When BaCrF6 (R-3m) (+1% biaxial strain in the (0001) plane, other dimensions held) is calculated with MACE-MPA-0 (machine-learned potential), the lowest Γ-point phonon frequency excluding acoustic modes (imaginary reported as negative) is 50.74 cm⁻¹.
We ran DFT-r2SCAN on Zr2AgH3 (P4/mmm) and found that its V/N is 11.6 Å³ per atom.
We ran PBEsol+DMFT at 600 K with a fixed double counting, paramagnetic on Co2CrGe (Fm-3m) (double counting: fixed, bands: pbesol, kelvin: 600) and found that its DMFT gap in the paramagnetic phase is 0.0 eV, its DMFT local moment m_loc on long timescales is 2.90 Bohr magnetons and its instantaneous local moment from dynamical mean-field theory is 3.27 Bohr magnetons.
When NiSnCl6 (P-31c, trigonal) is calculated with r2SCAN+U+rVV10, the Cl-site Vzz is 14.5 ×10²¹ V/m², the Cl-site field-gradient asymmetry parameter is 0.96, the Cl quadrupolar coupling constant CQ (absolute value) is 28.6 MHz and the highest ν_NQR(Cl) is 16.3 MHz.
When a gallium interstitial next to beryllium substituting for gallium in monoclinic Ga2O3 is calculated with DFT-r2SCAN (remark: Be_Ga–Ga_i(+2) has rearranged away from the named sites), the complex binding energy for (Be_Ga-Ga_i)•• from Be_Ga′ + Ga_i••• (isolated defects minus complex) is 2.98 eV.
We ran DFT-r2SCAN on Sc6PdSb2 (P-62m, hexagonal) and found that its reflectance at 450 nm is 36 %, its reflectance at 550 nm is 39 %, its reflectance at 633 nm is 42 % and its reflectance at 650 nm is 43 %.
We ran DFT-r2SCAN on the MgHfIr2(110) surface (Fm-3m, cubic) (11.2 Å thick) and found that its E_surf is 2.32 J/m2.
We ran DFT-r2SCAN on Ag2Mn2AlS6 (C2/m, monoclinic) (T/K = 300) (remark: metallic, and in good metals electrons carry most of the heat; the lattice part leaves out scattering by electrons, so may be too high) and found that its lattice thermal conductivity is 1.2 W/m-K, its phonon thermal conductivity of the isotopically pure crystal is 1.2 W/m-K, its lattice thermal conductivity κL for 100 nm grains is 1.2 W/m-K, its lattice thermal diffusivity αL is 0.59 mm²/s, its constant-volume heat capacity is 2.05 MJ/(m³ K) and its heat-capacity-weighted anharmonic phonon linewidth as a percentage of frequency is 7.6.
When Co5Al6 (Immm, orthorhombic) is calculated with DFT-r2SCAN, the elastic shear modulus is 112 GPa and the Young's modulus of elasticity is 269 GPa.
When monoclinic Bi2O3(010) deposited on grossite CaAl4O7(110) is calculated with r2SCAN+rVV10, the work of interfacial separation is 1.57 J/m2, the minimum interfacial distance is 1.75 Å and the interfacial dipole is 0.159 eV.
We ran r2SCAN + SOC on quadruple perovskite YCu3Fe4O12 (Im-3, cubic) and found that its m_orb(Fe) for M ∥ a is 0.014 Bohr magnetons.
When Zr2Co2Li (Immm, orthorhombic) (uniaxial strain ε = -2% along [010]) is calculated with DFT-r2SCAN, the V/N is 15.5 Å³ per atom.
We ran r2SCAN+rVV10 on Sr3Ca4Bi4 (Immm) and found that its plasma energy is 1.49 eV, its root mean square (RMS) electron velocity on the Fermi surface is 3.05 ×10⁵ m/s, its figure of merit ρ0λ is 72.2 ×10⁻¹⁶ Ω m², its minimum plasma frequency is 0.45 eV, its highest plasma frequency ωp in any direction is 1.86 eV and its resistivity × MFP along the best axis is 47.7 ×10⁻¹⁶ Ω m².
We ran DFT-r2SCAN on La2ZnO4 (Pnma, orthorhombic) (T/K = 300) and found that its frequency ω at which the normalized cumulative κL reaches 50% is 40 cm⁻¹ and its frequency ω at which the normalized cumulative κL reaches 90% is 121 cm⁻¹.
When an interstitial copper atom in coesite (SiO2) (at the defect's most favorable μ limit) is calculated with r2SCAN with HSE06 band edges (remark: further charges may be stable), the formation energy E_f of the defect with charge +2 for a Fermi level at the top of the valence band is -2.03 eV, the formation energy E_f of the defect with charge +1 for a Fermi level at the top of the valence band is -0.61 eV, the formation energy E_f of the defect with charge 0 for a Fermi level at the top of the valence band is 5.27 eV and the formation energy E_f of the defect with charge -1 for a Fermi level at the top of the valence band is 11.16 eV.
When Sr3Rh2O7 (I4/mmm, tetragonal) is calculated with DFT-r2SCAN, the interband imaginary permittivity ε″ at 3 eV is 3.5 and the interband imaginary permittivity ε″ at 5 eV is 6.5.
When In2Ga2BAs5 (I-4m2) (+3% uniaxial strain along [110]) is calculated with DFT-r2SCAN, the average Poisson strain is -0.881 %.
When BaPtNpO6 (P312) is calculated with DFT-r2SCAN, the magnetization is 0.079 T.
We ran PET-OMat-S (machine-learned potential) on PtCo4Pd (P3m1, trigonal) and found that its C44 is 55.69 GPa, its Voigt-Reuss-Hill Poisson ratio ν_VRH is 0.323, its polycrystalline longitudinal sound velocity is 5.062 km s⁻¹, its transverse sound velocity vt of the polycrystalline aggregate is 2.589 km s⁻¹ and its elastic-constant Debye temperature TD is 370.4 K.
When NbO2 (P2_1/c, monoclinic) is calculated with DFT-r2SCAN, the bulk modulus B0 is 171 GPa. In experiments on NbO2 (I41/a), the bulk modulus is 235 GPa.
When ScMg5 (Cmmm, orthorhombic) is calculated with DFT-r2SCAN, the plasma energy is 5.19 eV, the root mean square (RMS) electron velocity on the Fermi surface is 6.40 ×10⁵ m/s, the figure of merit ρ0λ is 12.3 ×10⁻¹⁶ Ω m², the minimum plasma frequency is 4.77 eV, the highest plasma frequency ωp in any direction is 5.71 eV and the resistivity × MFP along the best axis is 10.3 ×10⁻¹⁶ Ω m².
We ran DFT-HSE06 on K2CuBr2Cl2 (Fmmm, orthorhombic) and found that its largest sphere-integrated Cu moment magnitude is 0.58 Bohr magnetons.
When Zr3Sn2S5Se5 (P3m1) is calculated with rVV10, the V/N is 24.9 Å³ per atom.
We ran r2SCAN and r2SCAN+rVV10 on GeO (Pca2_1, orthorhombic) (remark: signs depend on the cell's orientation) and found that its purely electronic Pockels coefficient r23 is -0.27 pm/V, its purely electronic Pockels coefficient r33 is -1.08 pm/V, its purely electronic Pockels coefficient r42 is -0.26 pm/V, its purely electronic Pockels coefficient r13 is 0.12 pm/V and its purely electronic Pockels coefficient r51 is 0.11 pm/V.